- LaCu2Ga2 in I4/mmm: DFT-r2SCAN E above hull 49 meV atom⁻¹, E_coh per atom 3.92 eV/atom, total DOS at the Fermi energy 0.55 per eV per atom, bare Sommerfeld coefficient 6.50 mJ/(mol K²), density ρ 7.33 g/cm3
- double perovskite La2CuIrO6 in No. 2: DFT-r2SCAN E above hull 22 meV atom⁻¹, E_coh per atom 5.89 eV/atom, total DOS at the Fermi energy 0.19 per eV per atom, bare Sommerfeld coefficient 4.5 mJ/(mol K²), density ρ 8.32 g/cm3, SOC-corrected formation energy -2.309 eV/atom
- CuV3O8 in No. 8: DFT-r2SCAN E above hull 53 meV atom⁻¹, E_coh per atom 5.59 eV/atom, total DOS at the Fermi energy 0.36 per eV per atom, bare Sommerfeld coefficient 10.2 mJ/(mol K²), density ρ 3.86 g/cm3
- Pr5Ru3Al2 in No. 199: DFT-r2SCAN E above hull 3 meV atom⁻¹, total DOS at the Fermi energy 0.61 per eV per atom, bare Sommerfeld coefficient 14.3 mJ/(mol K²), density ρ 7.23 g/cm3
- Sc4RhPd2Zn in No. 166: DFT-r2SCAN E above hull 13 meV atom⁻¹, E_coh per atom 4.72 eV/atom, total DOS at the Fermi energy 0.56 per eV per atom, bare Sommerfeld coefficient 10.64 mJ/(mol K²), density ρ 6.58 g/cm3
- Mn2Au4Zn3 in No. 12: DFT-r2SCAN E above hull 36 meV atom⁻¹, E_coh per atom 2.96 eV/atom, total DOS at the Fermi energy 0.38 per eV per atom, bare Sommerfeld coefficient 8.10 mJ/(mol K²), density ρ 12.71 g/cm3, SOC-corrected formation energy -0.250 eV/atom
- Sc2Mg3Ga3 in No. 6: DFT-r2SCAN E above hull 70 meV atom⁻¹, E_coh per atom 3.07 eV/atom, total DOS at the Fermi energy 0.42 per eV per atom, bare Sommerfeld coefficient 7.84 mJ/(mol K²), density ρ 4.07 g/cm3
- Li2PbIrBr8 in P2/m: r2SCAN+rVV10 E above hull 40 meV atom⁻¹, E_coh per atom 3.08 eV/atom, total DOS at the Fermi energy 0.42 per eV per atom, bare Sommerfeld coefficient 11.9 mJ/(mol K²), density ρ 5.47 g/cm3, SOC-corrected formation energy -0.915 eV/atom
- Ti2RhGa in No. 216: DFT-r2SCAN E above hull 54 meV atom⁻¹, E_coh per atom 5.06 eV/atom, total DOS at the Fermi energy 0.61 per eV per atom, bare Sommerfeld coefficient 5.76 mJ/(mol K²), density ρ 7.44 g/cm3
- NiCu2 in No. 12: DFT-r2SCAN E above hull 43 meV atom⁻¹, E_coh per atom 4.10 eV/atom, total DOS at the Fermi energy 0.53 per eV per atom, bare Sommerfeld coefficient 3.72 mJ/(mol K²), density ρ 9.29 g/cm3
- VFeAs2 in No. 31: DFT-r2SCAN E above hull 26 meV atom⁻¹, E_coh per atom 4.12 eV/atom, total DOS at the Fermi energy 0.25 per eV per atom, bare Sommerfeld coefficient 2.32 mJ/(mol K²), density ρ 7.15 g/cm3
- HfNi4As2 in No. 136: DFT-r2SCAN E above hull 12 meV atom⁻¹, E_coh per atom 4.89 eV/atom, total DOS at the Fermi energy 0.84 per eV per atom, bare Sommerfeld coefficient 13.93 mJ/(mol K²), density ρ 10.26 g/cm3, SOC-corrected formation energy -0.504 eV/atom
- Mg16PtZn12 in No. 8: DFT-r2SCAN E above hull 41 meV atom⁻¹, E_coh per atom 1.90 eV/atom, total DOS at the Fermi energy 0.28 per eV per atom, bare Sommerfeld coefficient 19.4 mJ/(mol K²), density ρ 4.41 g/cm3, SOC-corrected formation energy -0.144 eV/atom
- USbS in No. 129: DFT-r2SCAN E above hull 0.0 meV atom⁻¹, E_coh per atom 4.96 eV/atom, total DOS at the Fermi energy 0.50 per eV per atom, bare Sommerfeld coefficient 3.54 mJ/(mol K²), density ρ 8.77 g/cm3, SOC-corrected formation energy -1.275 eV/atom
- YRhPO in No. 129: DFT-r2SCAN E above hull 20 meV atom⁻¹, E_coh per atom 6.19 eV/atom, total DOS at the Fermi energy 0.39 per eV per atom, bare Sommerfeld coefficient 3.64 mJ/(mol K²), density ρ 6.36 g/cm3
- CuCoSe6 in No. 2: DFT-r2SCAN E above hull 80 meV atom⁻¹, E_coh per atom 3.08 eV/atom, total DOS at the Fermi energy 0.12 per eV per atom, bare Sommerfeld coefficient 2.24 mJ/(mol K²), density ρ 5.61 g/cm3